Calculated properties

Within r²SCAN, Be3Ni20B6 (No. 225) is found to have a unit cell volume (Z = 4) of 1076 Å³ and a volume per atom of 9.280 Å³.

Within BEEF-vdW, NiCo5Fe2 (No. 139) is found to have a unit cell volume of 179.8 Å³, a number of atoms in the cell of 16 and a volume per atom of 11.23 Å³.

Ge3Sn3Si2 (Cm) was studied in GFN1-xTB (tight binding), where its unit-cell volume equals 425.6 Å³ and its number of atoms in the cell equals 16.

Within GGA-PBEsol, AuNaS3 (No. 15) is found to have a unit cell volume of 457.1 Å³, a number of atoms in the cell of 20 and a volume per atom of 22.86 Å³.

vacancy-ordered double perovskite cesium tellurium chloride was studied in DFT-LDA, where its volume of the conventional unit cell equals 1018 Å³ and its number of formula units Z equals 4.

IrBiO3 (No. 182) was studied in r2SCAN+rVV10, where its cell volume (Z = 2) equals 139.4 Å³.

Within GGA-PBEsol, NiVSi (No. 12) is found to have a unit cell volume of 144.1 Å³, a number of atoms in the cell of 12 and a volume per atom of 12.01 Å³.

FrScSe2 (R-3m) was studied in HSE, where its unit-cell volume (hexagonal axes, 12 atoms) equals 359.6 Å³.

Within HSE, InCrTe4 (No. 10) is found to have a unit-cell volume (6 atoms) of 180.1 Å³.

ordered TiSi0.5Ge1.5 (No. 7) was studied in GGA-PBEsol, where its cell volume V (12 atoms) equals 180.8 Å³.

Within RPBE, CoNiGeSi (Pm) is found to have a conventional cell volume of 104.9 Å³ and a number of atoms in the cell of 8.

InTl3P2As2 (No. 5) was studied in HSE, where its cell volume (Z = 2) equals 454.0 Å³.

Cs3SeO4H (No. 215) was studied in mBEEF, where its unit-cell volume equals 237.6 Å³ and its number of atoms in the cell equals 9.

chromatite (calcium chromate) was studied in r2SCAN+rVV10, where its unit cell volume (24 atoms) equals 322.3 Å³ and its volume per atom equals 13.43 Å³.

Sc2BPS6 (No. 147) was studied in r2SCAN+rVV10, where its unit cell volume equals 401.0 Å³ and its number of atoms in the cell equals 20.

Within r²SCAN, NaLu2TaO4F4 (I-4) is found to have a conventional cell volume (Z = 2) of 297.4 Å³.

Within WC, LuLiS2 (No. 164) is found to have a cell volume V (Z = 1) of 76.46 Å³.

Pt3Se8 (No. 148) was studied in HISS, where its unit cell volume (hexagonal axes) equals 680.1 Å³, its number of formula units Z equals 3 and its volume per atom equals 20.61 Å³.

Nb2HfSc3P6 (No. 12) was studied in PET-OMAD-S (machine-learned potential), where its unit cell volume (Z = 2) equals 408.8 Å³.

Ba6PoO8 (Fm-3m) was studied in r²SCAN, where its cell volume V equals 1292 Å³ and its number of atoms in the cell equals 60.

Tl5OBr3 (No. 140) was studied in r2SCAN+rVV10, where its conventional cell volume (Z = 4) equals 1123 Å³ and its volume per atom equals 31.19 Å³.

Within r2SCAN+rVV10, Ta2SrBaO7 (No. 63) is found to have a unit-cell volume (44 atoms) of 625.7 Å³.

Within r2SCAN+D4, monoclinic silver carbonate is found to have a volume of the unit cell (Z = 2) of 146.5 Å³.

pyrite-type ruthenium disulfide (No. 205) was studied in GGA-PBE, where its volume of the unit cell (12 atoms) equals 180.0 Å³ and its volume per atom equals 15.00 Å³.

Within SevenNet-0 (machine-learned potential), Cr4V5 (No. 139) is found to have a unit-cell volume of 221.8 Å³ and a number of formula units Z of 2.

Within r2SCAN+rVV10, PdCs4Te2Br2 (No. 65) is found to have a conventional cell volume (18 atoms) of 691.0 Å³.

Within GFN1-xTB (tight binding), ordered Ga0.8Al0.2N (No. 160) is found to have a conventional cell volume (hexagonal axes, 30 atoms) of 384.1 Å³.

Within r²SCAN, Ca2CmTaO6 (No. 7) is found to have a unit cell volume (20 atoms) of 266.8 Å³.

Within r²SCAN, ZnAg2SiS4 (No. 31) is found to have a cell volume V (16 atoms) of 332.3 Å³ and a volume per atom of 20.77 Å³.

trigonal antimony triiodide was studied in DFT-LDA, where its unit cell volume (hexagonal axes, Z = 6) equals 913.2 Å³.

PbCu2O2 (C2/c) was studied in optB86b-vdW, where its unit cell volume (Z = 4) equals 301.4 Å³.

Within r²SCAN, ScYTeSe (No. 160) is found to have a volume of the conventional unit cell (hexagonal axes) of 296.2 Å³, a number of formula units Z of 3 and a volume per atom of 24.68 Å³.